1. ZnAu₂O₄ (space group C2/c): r²SCAN pressure coefficient of the highest zone-center phonon frequency 3.24 cm⁻¹ per GPa, Gruneisen parameter of the highest-frequency Gamma-point phonon 0.63, pressure derivative of the highest Raman-active phonon frequency 3.24 cm⁻¹ per GPa, lowest Grüneisen coefficient of Brillouin-zone-centre vibrations with frequencies exceeding 50 cm⁻¹ -2.06, bulk modulus under hydrostatic pressure 121 GPa, maximum zone-center phonon frequency without the nonanalytic correction 625 cm^-1
2. K₂Li₃InO₄ (space group P-1), temperature: 300: r²SCAN lattice thermal conductivity along the most conductive direction at room temperature (BTE, r2SCAN) 1.99 W/m-K, direction-averaged phonon thermal conductivity of the isotopically pure crystal at room temperature from the Boltzmann transport equation with r2SCAN 1.64 W/m-K, 4-phonon to total scattering rate ratio for heat-carrying modes (phonon BTE, r2SCAN, 300 K) 20 %, phonon mean free path at 50% cumulative lattice thermal conductivity at room temperature (BTE, r2SCAN) 11.8 nm
3. Ba₂NiSi₂ (space group Cmcm): r²SCAN total magnetic moment per atom 0.0 μB/atom
4. KAg₂NbSe₄ (space group Ama2): HSE06 calculated E_gap 2.1 eV
5. rutile germania (space group P4₂/mnm), +4.5% biaxial strain parallel to (100), zero out-of-plane strain: GGA-PBEsol mean distance to the closest neighbouring atom 1.944 Å, d_min(O–first shell) 1.944 Å, distance from oxygen to the furthest atom in its first coordination sphere 1.978 Å
6. NiS2 (space group P21/c), no spin: r2SCAN+rVV10 ρ_calc 4.13 g/cm³, cohesive energy of the solid 4.04 eV atom⁻¹, total density of states (TDOS) at EF 0.046 per eV per atom [measured: NiS2 (Pa-3): density 4.435 g/cm³ (300 K)]
7. Mg₂Rh₄TlPb (space group P4/mmm): r²SCAN E_f -0.3 eV atom⁻¹
8. ordered NaCd₀.₅Zn₀.₅F₃ (space group R3): r²SCAN volume per atom 13 Å^3/atom
9. Ge2Si (space group I4/mmm), sheet, 3 layers: LDA cleaving energy 0.9 J m⁻²
10. Pb₇GeO₈ (space group Cm), -2% isotropic strain within the (001) plane: rev-vdW-DF2 unit-cell edge length a 4.994 Å, b lattice parameter 4.833 Å, cell parameter along the c axis 24.09 Å, ρ_calc 9.431 g/cm³, mean distance to the closest neighbouring atom 2.195 Å, d_min(Ge–first shell) 1.902 Å
11. ZrNb2H4 (space group Fd-3m): r²SCAN ρ_calc 6.50 g/cm³, cohesive energy of the solid 4.33 eV atom⁻¹, total density of states (TDOS) at EF 0.541 per eV per atom
12. BaZnSbF (space group P4/nmm): HSE06 Eg (HSE06) 0.13 eV
13. VNbC (space group P3m1): r²SCAN Hill-averaged Poisson ratio 0.314, aggregate compressional wave velocity VP 7.233 km/s, vt (polycrystal) 3.766 km/s, Debye temperature (elastic) 540.6 K
14. TiNbN₂ (space group P-3m1): GGA-PBEsol ρ_calc 7.086 g/cm³, mean distance to the closest neighbouring atom 2.140 Å, unit-cell edge length a 2.940 Å, cell parameter along the c axis 10.57 Å, average Ti-site bond length (6 nearest neighbors) 2.127 Å
15. double perovskite Ca₂CrReO₆: r2SCAN+rVV10 volume per atom 11 Å^3/atom
16. half-Heusler HfPtGe: GGA-PBEsol C44 83.67 GPa, Hill-averaged Poisson ratio 0.324, aggregate compressional wave velocity VP 4.419 km/s, vt (polycrystal) 2.254 km/s, Debye temperature (elastic) 282.2 K